{"compound": "P42/nmc Zn3P2(001) on Pnma LaBO3(100)", "method": "r2SCAN+rVV10", "W_sep [J/m²]": 0.87, "closest atomic contact across the interface [angstrom]": 1.92, "interfacial dipole energy [eV]": 0.76}
{"compound": "Cd4SbAsCl2", "space_group": "No. 82", "method": "r²SCAN", "average electron effective mass [m0]": 0.12}
{"compound": "(210) Ga4Sb3As surface", "space_group": "No. 215", "system": "outermost layer half a layer of SbAs, subsurface Ga", "method": "r2SCAN+rVV10", "half the trace of the surface stress tensor (tensile positive) [N/m]": 1.1}
{"compound": "amorphous Co56W13B31 (at.%)", "method": "r²SCAN", "remark": "a learned potential made the glass", "harmonic specific heat at 100 K [J/(g K)]": 0.165, "harmonic specific heat at 150 K [J/(g K)]": 0.237, "harmonic specific heat at 200 K [J/(g K)]": 0.284, "harmonic specific heat at 250 K [J/(g K)]": 0.317, "harmonic specific heat at room temperature [J/(g K)]": 0.339, "harmonic specific heat at 400 K [J/(g K)]": 0.367}
{"compound": "C2H12Al2N2", "space_group": "P21/c", "method": "r2SCAN+D3(BJ)", "ΔH_f [eV atom⁻¹]": -0.2}
{"compound": "orthorhombic MgSiN2", "space_group": "Pna21", "method": "G0W0 from r2SCAN", "calculated minimum direct band gap (G0W0+SOC) [eV]": 6.76, "calculated offset of the smallest direct gap above the band gap in G0W0 with SOC [eV]": 0.45}
{"compound": "V3In2Sn5", "space_group": "No. 191", "method": "r²SCAN", "remark": "the magnetic order is undecided", "net spin moment [Bohr magnetons per atom]": 0.1}
{"compound": "LiAg2PbF8", "space_group": "No. 1", "method": "r²SCAN", "ΔH_f [eV atom⁻¹]": -1.9}
{"compound": "Y5Mg24", "space_group": "No. 217", "method": "r²SCAN", "remark": "the magnetic order is undecided", "highest magnetic moment on any atom [Bohr magnetons]": 0.13, "magnetic polarization J [T]": 0.01, "abs((N_↑ − N_↓)/(N_↑ + N_↓)) at E_F [%]": 11}
{"compound": "Sn6Te5", "space_group": "No. 12", "method": "MS0", "remark": "doubtful: it includes the strain energy of another functional's geometry", "ΔH_f [eV atom⁻¹]": -0.1}
{"compound": "(110) NbFe4Pt5 surface", "space_group": "No. 123", "system": "7.7 Å thick", "method": "PBEsol", "DOS within ~0.2 eV of E_F [states/eV per atom]": 1.085, "spin polarization P close to the Fermi level [%]": -34.29, "largest local magnetic moment (spin contribution) [Bohr magnetons]": 3.141}
{"compound": "manganese aluminum", "space_group": "No. 51", "lab value": "MnAl (phase not stated): formation enthalpy = -43.4 kJ/mol, or -0.225 eV/atom", "method": "vdW-DF-cx", "remark": "doubtful: it includes the strain energy of another functional's geometry", "ΔH_f [eV atom⁻¹]": -0.2}
{"compound": "Pt6InSn", "space_group": "No. 123", "method": "r²SCAN", "calculated energy gap [eV]": 0.0}
{"compound": "MgNiPt2O6", "space_group": "No. 65", "method": "r2SCAN+U", "valence-band separation E_v1 − E_v2 [eV]": 0.21}
{"compound": "Au2ZnGeTe4", "space_group": "No. 82", "method": "PET-OMat-S (machine-learned potential)", "ΔH_f [eV atom⁻¹]": -0.2}
{"compound": "Ba2CeUO6", "space_group": "C2/m", "method": "r2SCAN+U", "net spin moment [Bohr magnetons per atom]": 0.0}